Crystal	Space group	Case	Theory	Work function [eV]	lab value
C49 TiSi2	Cmcm	(101) surface	r2SCAN	4.24	TiSi2 (Fddd): work function = 4 eV (approximate mid-value of reported values)